First-principles data

orthorhombic Cs2Pt3Po4 in Fmmm, no. 69 by r2SCAN+rVV10 -> magnetic moment 0.0 μB per atom
VAs in P63/mmc by SevenNet-0 (machine-learned potential) -> formation energy from the elements -0.5 eV/atom
rhombohedral barium osmium oxide Ba3Os2O9 in R3m, no. 160 by PBE -> formation energy from the elements -1.9 eV/atom
KCu4Te5 in Immm by r2SCAN -> magnetic moment 0.0 μB per atom
trigonal InBPSb in P3m1, no. 156 by PBEsol -> lowest Γ-point phonon frequency excluding acoustic modes (imaginary reported as negative) 54.80 cm^-1, Tr(κL)/3 at 300 K 32.76 W/(m K), phonon thermal conductivity κph in the plane normal to c at 300 K 37.89 W/(m K), κL,c(300 K) 22.50 W/(m K), mean phonon thermal conductivity κph at 300 K, excluding phonon-isotope scattering 33.45 W/(m K)
rhombohedral ordered W0.625Mo0.375 in R32, no. 155 by PBEsol -> elastic tensor component C33 421.9 GPa, elastic tensor component C44 166.9 GPa, Poisson's ratio (Hill) 0.315, longitudinal wave speed cL in a polycrystal 5.444 km s⁻¹, polycrystalline transverse sound velocity 2.831 km s⁻¹, elastic-constant Debye temperature TD 375.8 K
tetragonal potassium cadmium lead arsenide K2Cd2PbAs in P4mm, no. 99 by r2SCAN -> volume per atom 30 Å³ per atom
orthorhombic Cd3S2Se in Imm2, no. 44 by r2SCAN -> a 4.220 Å, b lattice parameter 12.66 Å, unit-cell parameter c 5.963 Å, density 5.006 g/cm^3, ⟨dNN⟩ 2.564 Å, smallest interatomic separation 2.548 Å
orthorhombic CrOCl in Pmmn, no. 59, 2D sheet, 1 layer thick by r2SCAN+rVV10 -> cleaving energy 0.2 J/m2
Sc3Zr5Co4Si8 in Pmm2 by r2SCAN -> volume per atom 16 Å³ per atom
chalcopyrite ZnSnP2 by r2SCAN with independent particles and r2SCAN's gap -> IPA optical dielectric constant 10.84, spread of the absorption onset energy E_onset between polarisations 0.02 eV; vs experiment: electronic permittivity = 8.08 (chalcopyrite, 300 K)
orthorhombic silver niobium oxide AgNbO3 in Pmc21, no. 26 by HSE06 -> theoretical band gap 3.2 eV; vs experiment: AgNbO3 (phase not stated): band gap = 2.86 eV
monoclinic KGeBrF2 in P21, no. 4 by HSE06 -> theoretical Eg^dir 4.76 eV
KNaAl2Te4 in P4/mcc by r2SCAN+rVV10 -> density 4.32 g/cm^3, E_hull (compound itself excluded from the hull) 2 meV per atom, energy of cohesion 3.33 eV/atom
orthorhombic GaTeCl in Pnnm, no. 58 by r2SCAN+rVV10 -> hole effective mass in the heaviest direction 2.70 m0, energy separation to the next band at the valence band maximum 0.17 eV, minimum energy separation to the next conduction band for states near the CBM 0.00 eV, minimum VB1–VB2 splitting over states near the VBM 0.00 eV, smallest effective mass of holes parallel to the layers 0.20 m0, in-plane hole effective mass anisotropy (max/min) 4.4
monoclinic S2N2 in P21/c, no. 14 by HSE06 -> theoretical band gap 3.6 eV
hexagonal Th-Ru-Be compound ThRu3Be2 in P6/mmm, no. 191 by PBEsol -> magnetic moment 0.0 μB per atom
monoclinic KNa2BP2 in C2/m, no. 12 by r2SCANh -> volume per atom 25 Å³ per atom
Li7Ni2Rh5B4 in Amm2 by r2SCAN -> volume per atom 12 Å³ per atom
orthorhombic Mg-Ir-Al compound MgIrAl in Pnma, no. 62 by r2SCAN -> density 8.68 g/cm^3, energy of cohesion 4.75 eV/atom, electronic DOS g(EF) 0.30 per eV per atom
WC-type MoP by vdW-DF -> average DOS within approximately ±0.2 eV of the Fermi level 0.436 states/eV per atom, average vF 5.632 10⁵ m/s, ħω_p (directional average) 5.085 eV, ωp (basal plane) 4.784 eV, Drude plasma energy ħω_p along the c axis 5.641 eV, ρ × λ (directional average) 11.84 10⁻¹⁶ Ω m²
cubic rhenium telluride ReTe2 in Pa-3, no. 205 by LAK -> magnetic moment 0.3 μB per atom
orthorhombic chromium tungsten oxide CrWO4 in Cmmm, no. 65 by r2SCAN+U -> density 7.77 g/cm^3, E_hull (compound itself excluded from the hull) -28 meV per atom
tetragonal lutetium zinc zirconium oxide Lu2ZnZrO6 in P-4m2, no. 115 by HSE06 -> formation energy from the elements -3.1 eV/atom
rhombohedral rubidium lanthanum sulfide RbLaS2 in R-3m, no. 166 by HSE06 -> theoretical minimum direct band gap 3.604 eV
ZnSiN2 in R3m, -1.5% biaxial strain in the (0001) plane by PBEsol on HSE06 bands with spin–orbit coupling (remark: doubtful) -> mobility of holes along the normal to the strained plane at T = 300 K 10.61 cm2/V·s
trigonal strontium phosphide Sr2P in P-3m1, no. 164 by r2SCAN -> magnetic moment 0.0 μB per atom
monoclinic Lu2O2(SeO4) in C2/c, no. 15 by HSE06 -> formation energy from the elements -2.3 eV/atom
cubic iron nitride FeN in Pm-3m, no. 221 by r2SCAN -> density 6.31 g/cm^3, E_hull (compound itself excluded from the hull) 471 meV per atom, energy of cohesion 4.40 eV/atom, electronic DOS g(EF) 0.52 per eV per atom
tetragonal calcium palladium phosphide CaPd2P2 in I4/mmm, no. 139 by PBEsol -> volume per atom 16 Å³ per atom
trigonal Co-Rh-Ni-Cu compound CoRhNi2Cu2 in P3m1, no. 156, superlattice with a 1 + 1 repeat by LDA (remark: doubtful: it includes the strain energy of another functional's geometry) -> formation energy from the elements 0.1 eV/atom
rhombohedral Li-Zn-Sn compound Li3ZnSn (11-20) in R3m, no. 160, film thickness 6.8 Å by PBE -> ⟨dNN⟩ 2.721 Å, slab thickness between the outermost nuclei 5.344 Å, smallest interatomic separation 2.601 Å